Crystal; Symmetry; Functional; Result
tetragonal EuCd11 intermetallic; I41/amd; r²SCAN; "saturation magnetisation μ_0M_s 0.30 T; spin polarization at the Fermi level 8 %"
monoclinic CrIrBr6 (chromium iridium bromide); C2; r2SCAN+U+rVV10; saturation magnetisation μ_0M_s 0.17 T
Sc6AuSb2; P-62m; r²SCAN; "saturation magnetisation μ_0M_s 0.30 T; spin polarization at the Fermi level 40 %"
triclinic Ce(H2PO2)3·H2O; P-1; r2SCAN+rVV10; saturation magnetisation μ_0M_s 0.055 T
tetragonal MnFe2NiN (manganese iron nickel nitride); P4/mmm; r²SCAN; "saturation magnetisation μ_0M_s 2.04 T; spin polarization at the Fermi level -64 %"
cubic Nb6CrGa intermetallic; Pm-3; r²SCAN; "saturation magnetisation μ_0M_s 0.077 T; spin polarization at the Fermi level -33 %"
Laves phase Ti2Ni3Si; -; r²SCAN; "saturation magnetisation μ_0M_s 0.26 T; spin polarization at the Fermi level 42 %"
hexagonal VCrPt6 intermetallic; P-6m2; r²SCAN; "saturation magnetisation μ_0M_s 0.11 T; spin polarization at the Fermi level 28 %"